DFT results

Q: What does r2SCAN+U give for T′-phase Sm₂CuO₄?
A: The conventional cell volume (14 atoms) is 183.5 Å³.

Task: estimate the DFT (PBEsol) result for In₄P₂AsSb (P3m1, #156).
Answer: conventional cell volume 225.9 Å³ and number of formula units Z 1

Q: What does M06-SX give for In₃GaAl₂N₆ (P3m1, #156)?
A: The conventional cell volume (Z = 1) is 155.1 Å³.

Q: What does DFT (r2SCAN) give for Ti₄CO (I4̄m2, #119)?
A: The conventional cell volume (12 atoms) is 154.4 Å³.

Task: estimate the HISS result for Hg2Zn3STe4 (R3m).
Answer: conventional cell volume (hexagonal axes, 30 atoms) 870.2 Å³

Q: What does GFN1-xTB (tight binding) give for GaB3N2P2 (Pmm2) (remark: doubtful: it relaxed to a cell whose proportions differ from the given one's by over 8%)?
A: The conventional cell volume (Z = 1) is 122.5 Å³ and the volume per atom is 15.31 Å³.

Task: estimate the PET-OMat-S (machine-learned potential) result for stannite Cu₂CoSiS₄ (remark: not the ground state).
Answer: conventional cell volume (Z = 2) 285.5 Å³ and volume per atom 17.85 Å³

Q: What does DFT (r2SCAN) give for FeTa₂S₆ (P3̄1m, #162)?
A: The conventional cell volume (9 atoms) is 174.0 Å³.

Q: What does DFT (PBEsol) give for Ti2Ta2C3 (C2/m)?
A: The conventional cell volume is 165.5 Å³ and the number of formula units Z is 2.

Q: What does DFT (r2SCAN) give for Ti₂Pd₂Sn (R3̄m, #166)?
A: The conventional cell volume (hexagonal axes) is 249.5 Å³ and the number of atoms in the cell is 15.

Task: estimate the DFT (PBE) result for diamond-cubic Ge (Fd3̄m, #227).
Answer: conventional cell volume 190.7 Å³, number of atoms in the cell 8 and volume per atom 23.84 Å³

Task: estimate the DFT (r2SCAN) result for ordered Zr₀.₇₅Ti₀.₂₅OS (R3, #146).
Answer: conventional cell volume (hexagonal axes, 36 atoms) 540.4 Å³

Q: What does r2SCAN+rVV10 give for InN (P6̄m2, #187)?
A: The conventional cell volume (Z = 1) is 26.05 Å³.

Task: estimate the r2SCAN+rVV10 result for CaMn₂Sb₂ (P3̄m1, #164).
Answer: conventional cell volume (Z = 1) 129.8 Å³

Q: What does DFT (r2SCAN) give for CaAg₅Sn₂ (Immm, #71)?
A: The conventional cell volume is 355.0 Å³, the number of atoms in the cell is 16 and the volume per atom is 22.19 Å³.

Task: estimate the r2SCAN+rVV10 result for MnCl₂·2H₂O (C2/m, #12).
Answer: conventional cell volume (18 atoms) 225.2 Å³ and volume per atom 12.51 Å³

Q: What does DFT (r2SCAN) give for Ba₃MoOSe₄ (P1̄, #2)?
A: The conventional cell volume is 2220 Å³, the number of atoms in the cell is 72 and the volume per atom is 30.84 Å³.

Task: estimate the DFT (r2SCAN) result for SeO3 (R-3c).
Answer: conventional cell volume (hexagonal axes) 229.1 Å³, number of formula units Z 6 and volume per atom 9.546 Å³

Task: estimate the DFT (PBEsol) result for β-Mg₂SiO₄.
Answer: conventional cell volume 540.9 Å³ and number of formula units Z 8

Q: What does hybrid DFT (HSE06) give for CaPbOPo (P4/nmm, #129)?
A: The conventional cell volume (Z = 2) is 211.8 Å³.

Task: estimate the SevenNet-l3i5 (machine-learned potential) result for MgSnN2 (P3m1).
Answer: conventional cell volume 58.01 Å³ and number of atoms in the cell 4

Task: estimate the DFT (PBEsol) result for Ti₂TaMoC₄ (Cm, #8).
Answer: conventional cell volume (16 atoms) 164.0 Å³

Q: What does DFT (r2SCAN) give for RbLi2BrCl2 (Immm)?
A: The conventional cell volume is 294.3 Å³ and the number of formula units Z is 2.

Q: What does DFT (PBEsol) give for Cs₂SiP₂ (Ibam, #72)?
A: The conventional cell volume is 638.1 Å³, the number of atoms in the cell is 20 and the volume per atom is 31.90 Å³.